First-principles data

According to DFT (r2SCAN), Ce2 N3 Th1 (space group P-3m1) has a net magnetic moment of 1.65 μB per formula unit.

At the r2SCAN+rVV10 level, Al(OH)2Cl·2H2O (space group C2/c) shows a total spin moment of 0.00 μB per formula unit.

According to DFT (r2SCAN), Li3 Np1 S6 Sc2 (space group C2/m) has a magnetic moment of 0.00 μB per formula unit.

At the hybrid DFT (HSE06) level, CaMg15O16 (space group Pmma) shows a total magnetic moment of 0.00 μB/formula unit.

According to PBEsol+U, Br6 Cs1 K1 U1 (space group F-43m) (remark: another spin order may be lower) has a total spin moment of 2.00 μB/formula unit.

According to DFT (r2SCAN), lithium monoarsenide (space group P2_1/c) has a net magnetic moment of 0.00 μB/formula unit.

According to DFT (r2SCAN), antifluorite rubidium oxide (space group Fm-3m) has a total spin moment per formula unit of 0.00 μB.

According to DFT (r2SCAN), Br2 Cu1 O1 Y1 (space group P4/nmm) has a magnetic moment of 0.00 μB per formula unit.

At the vdW-DF-C09 level, Cr1 F6 Li2 (space group P4_2/mnm) shows a total spin moment of 2.00 μB/formula unit.

At the r2SCAN+U level, K2 O8 V3 (space group P4bm) (remark: the magnetic order is undecided) shows a magnetic moment of 1.00 μB per formula unit.

According to DFT (PBE), Ge2 Nd1 Ru2 (space group I4/mmm) (remark: 4f moments left out) has a total magnetic moment per formula unit of 0.00 μ_B.

According to hybrid DFT (HSE06), Cu1 Ga7 La8 O24 (space group P-1) has a magnetic moment of 0.00 μB per formula unit.